| crystal | symmetry | functional | centre-to-centre layer separation in the crystal [angstrom] | shortest distance between atoms in adjacent layers [angstrom] |
|---|---|---|---|---|
| Ca2IrGa | R3m | r2SCAN+rVV10 | 7.21 | 4.24 |
| NpCl3F | C2/m | r2SCAN+rVV10 | 5.30 | 3.15 |
| ZrAuF6 | P-1, No. 2 | r2SCAN+rVV10 | 3.96 | 2.66 |